Computed values

| compound | symmetry | case | method | remark | result | lab value |
|---|---|---|---|---|---|---|
| HfGa2 intermetallic | I41/amd | - | r2SCAN meta-GGA | - | Hf 5d partial density of states at the Fermi level per eV per Hf atom 0.49; Ga 4s partial density of states at the Fermi level per eV per Ga atom 0.048; Ga 4p partial density of states at the Fermi level per eV per Ga atom 0.13 | - |
| lead hafnium sulfide PbHfS3 | Pnma | - | r2SCAN meta-GGA | - | energy above hull (E_hull) 0.0 meV per atom; cohesive energy per atom 4.97 eV/atom; volumetric mass density 6.59 g/cm^3; formation energy with SOC -1.315 eV/atom | density 6.84 g/cm³ (orthorhombic, X-ray density) |
| Fm-3m LaTe(100) on P-3m1 HfS2(0001) | - | - | r2SCAN+rVV10 | - | minimum interfacial distance 2.82 Å; potential step due to the interface dipole -2.38 eV | - |
| thallium palladium fluoride TlPdF3 | Pm-3m | - | r2SCAN meta-GGA | - | ΔH_f -1.68 eV/atom | - |
| aluminum chloride AlCl3 | C2/m | hole transport | r2SCAN + spin-orbit coupling | - | Seebeck coefficient (1e+18 cm⁻³ doping, 300 K) 606 uV/K; Seebeck coefficient (1e+19 cm⁻³ doping, 300 K) 409 uV/K; Seebeck coefficient (1e+20 cm⁻³ doping, 300 K) 231 uV/K; Seebeck coefficient (1e+21 cm⁻³ doping, 300 K) 124 uV/K | - |
| amorphous Ga30Ge10Te44Se16 | - | - | r2SCAN+rVV10 | a learned potential made the glass; its conductivities tend to be high | minimum thermal conductivity κ_min at room temperature from the Cahill model 0.31 W/(m·K); high-temperature amorphous limit of thermal conductivity (Cahill–Pohl) 0.32 W/(m·K); v_L 2.65 km/s; shear-wave velocity V_S 1.48 km/s | - |
| zinc indium sulfide ZnIn5S8 | F-43m | - | r2SCAN meta-GGA | - | reflectivity at 450 nm 22 %; reflectivity at 550 nm 17 %; reflectivity at 633 nm 15 %; reflectivity at 650 nm 14 % | - |
| Y2C electride | R-3m | - | r2SCAN meta-GGA | without LO-TO splitting | maximum zone-center phonon frequency (no LO-TO splitting) 402 cm-1 | - |
| hexagonal W2N3 | - | - | r2SCAN+rVV10 | - | net magnetization 0.00 Bohr magnetons per atom | - |
| rubidium bismuth neptunium oxide Rb2BiNpO6 | Fm-3m | - | r2SCAN meta-GGA | - | energy above hull (E_hull) 31 meV per atom; cohesive energy per atom 4.71 eV/atom; volumetric mass density 7.13 g/cm^3; formation energy with SOC -2.180 eV/atom | - |
| Y3Mg3Pt2Al intermetallic | P-62m | - | r2SCAN meta-GGA | - | Fermi-level DOS including spin-orbit effects 0.72 per eV per atom; atomisation energy per atom including spin-orbit effects 4.20 eV/atom | - |
| antiperovskite Li3HTe | - | - | r2SCAN meta-GGA | - | calculated lowest direct bandgap 4.43 eV; calculated E_gap with SO coupling 3.40 eV | - |
| 8H-SiC | - | (11-21) surface | r2SCAN+rVV10 | may be polar | E_surf 3.62 J/m2 | SiC (hexagonal, P63mc): mean surface energy 3 J/m² |
| K4Mo2O6S2·3H2O | C2/c | - | r2SCAN meta-GGA | - | energy above hull (E_hull) 0.0 meV per atom; cohesive energy per atom 4.24 eV/atom; volumetric mass density 2.48 g/cm^3 | - |
| Ca3Cu8Ga3 intermetallic | C2/m | - | r2SCAN meta-GGA | - | V/N 16.4 Å³/atom | - |
| BeAl2SiAs4 | I-42m | - | r2SCAN meta-GGA | - | net magnetization 0.00 Bohr magnetons per atom | - |